NbSbF10 (space group P-1) by r2SCAN+rVV10 → enthalpy of formation -2.91 eV/atom
Co2MgSc6 (space group Immm, no. 71) by DFT (r2SCAN) → enthalpy of formation -0.10 eV/atom
GdPdSn (space group Pnma, no. 62) by DFT (r2SCAN) → enthalpy of formation -0.94 eV/atom
Cu3Ru (space group Pmmm, no. 47) by optB86b-vdW → enthalpy of formation 0.22 eV/atom
B2IrMg2 (space group P4/mbm, no. 127) by DFT (r2SCAN) → enthalpy of formation -0.19 eV/atom
As7Be8MnNa7O32Si (space group I-4, no. 82) by DFT (r2SCAN) → enthalpy of formation -2.15 eV/atom
Pd2Au2Zn (space group I4/mmm) by hybrid DFT (HSE06) (remark: doubtful: it includes the strain energy of another functional's geometry) → enthalpy of formation -0.40 eV/atom
Ba3O9Sb2Sr (space group P-1, no. 2) by DFT (r2SCAN) → enthalpy of formation -2.54 eV/atom